Task: estimate the r2SCAN+rVV10 result for Sb(TeO3)Cl [Pnma].
Answer: electron affinity of the monolayer 2.87 eV, monolayer thickness t (top to bottom atomic plane) 3.88 Å, interlayer d-spacing of the bulk 5.58 Å and shortest interatomic distance between layers 2.79 Å